crystal & space group & case & theory & remark & result \\
\hline
Hg₂ZnTe₃ & Cc & electron transport & HSE06+SOC & - & maximum S²σ/τ at 300 K 0.71 ×10¹⁰ W/(m K² s); maximum S²σ/τ at 600 K 2.0 ×10¹⁰ W/(m K² s); maximum S²σ/τ at 900 K 3.8 ×10¹⁰ W/(m K² s) \\
ZnBeSe₂ & Pmn2₁ & electron transport & HSE06+SOC & - & maximum S²σ/τ at 300 K 23 ×10¹⁰ W/(m K² s); maximum S²σ/τ at 600 K 63 ×10¹⁰ W/(m K² s); maximum S²σ/τ at 900 K 110 ×10¹⁰ W/(m K² s) \\
Cs₄CaMg₃F₁₂ & R-3m & electron transport & r²SCAN+SOC & - & maximum S²σ/τ at 300 K 2.8 ×10¹⁰ W/(m K² s); maximum S²σ/τ at 600 K 7.8 ×10¹⁰ W/(m K² s); maximum S²σ/τ at 900 K 14 ×10¹⁰ W/(m K² s) \\
In₂TeSe₂ & I4₁md & hole transport & r²SCAN+SOC & - & maximum PF/τ at 300 K with a Seebeck coefficient of at least 100 μV/K in magnitude 2.6 ×10¹⁰ W/(m K² s) \\
MgGaAlTe₂Se₂ & P1 & electron transport & HSE06+SOC & - & maximum S²σ/τ at 300 K 6.8 ×10¹⁰ W/(m K² s); maximum S²σ/τ at 600 K 21 ×10¹⁰ W/(m K² s); maximum S²σ/τ at 900 K 37 ×10¹⁰ W/(m K² s) \\
fluorite CdF₂ & - & hole transport & r²SCAN+SOC & - & maximum S²σ/τ at 300 K 41 ×10¹⁰ W/(m K² s); maximum S²σ/τ at 600 K 57 ×10¹⁰ W/(m K² s); maximum S²σ/τ at 900 K 59 ×10¹⁰ W/(m K² s) \\
KMgCl₃ & P4/mbm & electron transport & HSE06+SOC & - & maximum S²σ/τ at 300 K 2.6 ×10¹⁰ W/(m K² s); maximum S²σ/τ at 600 K 7.2 ×10¹⁰ W/(m K² s); maximum S²σ/τ at 900 K 13 ×10¹⁰ W/(m K² s) \\
ordered InTe₀.₅Se₀.₅ & P-6m2 & electron transport & HSE06+SOC & - & maximum S²σ/τ at 300 K 1.3 ×10¹⁰ W/(m K² s); maximum S²σ/τ at 600 K 3.4 ×10¹⁰ W/(m K² s); maximum S²σ/τ at 900 K 5.8 ×10¹⁰ W/(m K² s) \\
NbFeSb & F-43m & electrons & r²SCAN+SOC & The undoped crystal's own electrons and holes change the coefficient by 10 μV/K or more up to 10¹⁸ per cm³ at 600 K and up to 10¹⁹ at 900 K, and the second set's often at heavier doping and lower temperature too. Those values hang on the gap, and on giving electrons and holes the same relaxation time. HSE06 gives these bands a gap of 1.25 eV & maximum S²σ/τ at 300 K 7.6 ×10¹⁰ W/(m K² s); maximum S²σ/τ at 600 K 21 ×10¹⁰ W/(m K² s); maximum S²σ/τ at 900 K 36 ×10¹⁰ W/(m K² s) \\
Y2S3 & Pnma & holes & r²SCAN+SOC & The undoped crystal's own electrons and holes change the coefficient by 10 μV/K or more up to 10¹⁸ per cm³ at 900 K, and the second set's often at heavier doping and lower temperature too. Those values hang on the gap, and on giving electrons and holes the same relaxation time. r2SCAN usually makes a gap too narrow. HSE06 gives these bands a gap of 1.44 eV & maximum PF/τ at 300 K with a Seebeck coefficient of at least 100 μV/K in magnitude 5.7 ×10¹⁰ W/(m K² s) \\
delta-Al(OH)₃ & - & electron transport & r²SCAN+SOC & - & maximum S²σ/τ at 300 K 2.7 ×10¹⁰ W/(m K² s); maximum S²σ/τ at 600 K 7.6 ×10¹⁰ W/(m K² s); maximum S²σ/τ at 900 K 14 ×10¹⁰ W/(m K² s) \\
CuSiAsS & R3m & holes & r²SCAN+SOC & The undoped crystal's own electrons and holes change the coefficient by 10 μV/K or more up to 10¹⁹ per cm³ at 600 K and up to 10²⁰ at 900 K, and the second set's often at heavier doping and lower temperature too. Those values, of which some even have their sign reversed, hang on the gap, and on giving electrons and holes the same relaxation time. r2SCAN usually makes a gap too narrow. HSE06 gives these bands a gap of 0.99 eV & maximum S²σ/τ at 300 K 10 ×10¹⁰ W/(m K² s); maximum S²σ/τ at 600 K 25 ×10¹⁰ W/(m K² s); maximum S²σ/τ at 900 K 41 ×10¹⁰ W/(m K² s) \\
Lu₂O₂S & P-3m1 & hole transport & HSE06+SOC & - & maximum PF/τ at 300 K with a Seebeck coefficient of at least 100 μV/K in magnitude 10 ×10¹⁰ W/(m K² s) \\
CdGa4P4S & R3m & electrons & r²SCAN+SOC & - & maximum S²σ/τ at 300 K 22 ×10¹⁰ W/(m K² s); maximum S²σ/τ at 600 K 57 ×10¹⁰ W/(m K² s); maximum S²σ/τ at 900 K 98 ×10¹⁰ W/(m K² s) \\
PbBAsO₅ & P3₁ & electron transport & r²SCAN+SOC & - & maximum S²σ/τ at 300 K 11 ×10¹⁰ W/(m K² s); maximum S²σ/τ at 600 K 20 ×10¹⁰ W/(m K² s); maximum S²σ/τ at 900 K 25 ×10¹⁰ W/(m K² s) \\
nitratine (NaNO₃) & R-3c & electron transport & r²SCAN+SOC & - & maximum S²σ/τ at 300 K 7.7 ×10¹⁰ W/(m K² s); maximum S²σ/τ at 600 K 17 ×10¹⁰ W/(m K² s); maximum S²σ/τ at 900 K 25 ×10¹⁰ W/(m K² s) \\
B1 RbH & - & hole transport & r²SCAN+SOC & - & maximum S²σ/τ at 300 K 21 ×10¹⁰ W/(m K² s); maximum S²σ/τ at 600 K 56 ×10¹⁰ W/(m K² s); maximum S²σ/τ at 900 K 80 ×10¹⁰ W/(m K² s) \\
CH₃CsN₂O & P2₁2₁2₁ & electron transport & r²SCAN+SOC & - & maximum S²σ/τ at 300 K 3.7 ×10¹⁰ W/(m K² s); maximum S²σ/τ at 900 K 19 ×10¹⁰ W/(m K² s) \\
Cu₂CdGeSe₄ & Pc & hole transport & r²SCAN+SOC & The undoped crystal's own electrons and holes change the coefficient by 10 μV/K or more up to 10¹⁸ per cm³ at 300 K, up to 10¹⁹ at 600 K and up to 10²⁰ at 900 K, and the second set's often at heavier doping and lower temperature too. Those values, of which some even have their sign reversed, hang on the gap, and on giving electrons and holes the same relaxation time. r2SCAN usually makes a gap too narrow. HSE06 gives these bands a gap of 0.85 eV & maximum S²σ/τ at 300 K 6.6 ×10¹⁰ W/(m K² s); maximum S²σ/τ at 600 K 19 ×10¹⁰ W/(m K² s); maximum S²σ/τ at 900 K 30 ×10¹⁰ W/(m K² s) \\
Ba₃V₂S₈ & R-3m & hole transport & HSE06+SOC & - & maximum S²σ/τ at 300 K 13 ×10¹⁰ W/(m K² s); maximum S²σ/τ at 600 K 34 ×10¹⁰ W/(m K² s); maximum S²σ/τ at 900 K 49 ×10¹⁰ W/(m K² s) \\
Na(CH₄ON₂)Cl·H₂O & C2 & hole transport & r²SCAN+SOC & The holes are so heavy that they may hop rather than move in bands, which the calculation assumes & maximum S²σ/τ at 300 K 12 ×10¹⁰ W/(m K² s); maximum S²σ/τ at 600 K 18 ×10¹⁰ W/(m K² s); maximum S²σ/τ at 900 K 17 ×10¹⁰ W/(m K² s) \\
Ca[B(OH)₄]₂·2H₂O & P2/c & hole transport & HSE06+SOC & - & maximum S²σ/τ at 300 K 7.5 ×10¹⁰ W/(m K² s); maximum S²σ/τ at 600 K 11 ×10¹⁰ W/(m K² s); maximum S²σ/τ at 900 K 11 ×10¹⁰ W/(m K² s) \\
Bi4V2O11 & P-1 & holes & HSE06+SOC & - & maximum S²σ/τ at 300 K 10 ×10¹⁰ W/(m K² s); maximum S²σ/τ at 600 K 16 ×10¹⁰ W/(m K² s); maximum S²σ/τ at 900 K 17 ×10¹⁰ W/(m K² s) \\
β-AuSe & C2/m & holes & r²SCAN+SOC & The undoped crystal's own electrons and holes change the coefficient by 10 μV/K or more up to 10²⁰ per cm³ at 300 K, up to 10²⁰ at 600 K and up to 10²⁰ at 900 K, and the second set's often at heavier doping and lower temperature too. Those values, of which some even have their sign reversed, hang on the overlap, and on giving electrons and holes the same relaxation time. r2SCAN can close a real gap. HSE06 gives these bands a gap of 0.15 eV & maximum PF/τ at 900 K with a Seebeck coefficient of at least 100 μV/K in magnitude 38 ×10¹⁰ W/(m K² s) \\
HgCd2S3 & Cc & electrons & HSE06+SOC & - & maximum S²σ/τ at 300 K 1.5 ×10¹⁰ W/(m K² s); maximum S²σ/τ at 600 K 4.1 ×10¹⁰ W/(m K² s); maximum S²σ/τ at 900 K 7.3 ×10¹⁰ W/(m K² s) \\
Sr2NCl & R-3m & electrons & HSE06+SOC & - & maximum S²σ/τ at 300 K 11 ×10¹⁰ W/(m K² s); maximum S²σ/τ at 600 K 35 ×10¹⁰ W/(m K² s); maximum S²σ/τ at 900 K 65 ×10¹⁰ W/(m K² s) \\
hexagonal ZrO & P-62m & holes & HSE06+SOC & - & maximum S²σ/τ at 300 K 4.2 ×10¹⁰ W/(m K² s); maximum S²σ/τ at 600 K 13 ×10¹⁰ W/(m K² s); maximum S²σ/τ at 900 K 23 ×10¹⁰ W/(m K² s) \\
BiScS₃ & R3c & electron transport & r²SCAN+SOC & The undoped crystal's own electrons and holes change the coefficient by 10 μV/K or more up to 10¹⁸ per cm³ at 900 K, and the second set's often at heavier doping and lower temperature too. Those values hang on the gap, and on giving electrons and holes the same relaxation time. r2SCAN usually makes a gap too narrow. HSE06 gives these bands a gap of 1.61 eV & maximum S²σ/τ at 300 K 5.4 ×10¹⁰ W/(m K² s); maximum S²σ/τ at 600 K 13 ×10¹⁰ W/(m K² s); maximum S²σ/τ at 900 K 18 ×10¹⁰ W/(m K² s) \\
CaZnSi3O8 & P-1 & holes & HSE06+SOC & The holes are so heavy that they may hop rather than move in bands, which the calculation assumes & maximum S²σ/τ at 300 K 9.0 ×10¹⁰ W/(m K² s); maximum S²σ/τ at 600 K 11 ×10¹⁰ W/(m K² s); maximum S²σ/τ at 900 K 9.6 ×10¹⁰ W/(m K² s) \\
Ba₂WO₃F₄ & Cc & hole transport & r²SCAN+SOC & The holes are so heavy that they may hop rather than move in bands, which the calculation assumes & maximum S²σ/τ at 300 K 6.0 ×10¹⁰ W/(m K² s); maximum S²σ/τ at 600 K 6.8 ×10¹⁰ W/(m K² s); maximum S²σ/τ at 900 K 7.1 ×10¹⁰ W/(m K² s) \\
SrSb₂F₁₂ & P-1 & electron transport & HSE06+SOC & - & maximum S²σ/τ at 300 K 3.5 ×10¹⁰ W/(m K² s); maximum S²σ/τ at 600 K 9.5 ×10¹⁰ W/(m K² s); maximum S²σ/τ at 900 K 16 ×10¹⁰ W/(m K² s) \\
ScTaCo₂Sb₂ & Pmn2₁ & electron transport & r²SCAN+SOC & The undoped crystal's own electrons and holes change the coefficient by 10 μV/K or more up to 10¹⁹ per cm³ at 900 K, and the second set's often at heavier doping and lower temperature too. Those values hang on the gap, and on giving electrons and holes the same relaxation time. HSE06 gives these bands a gap of 1.21 eV & maximum S²σ/τ at 300 K 17 ×10¹⁰ W/(m K² s); maximum S²σ/τ at 600 K 42 ×10¹⁰ W/(m K² s); maximum S²σ/τ at 900 K 60 ×10¹⁰ W/(m K² s) \\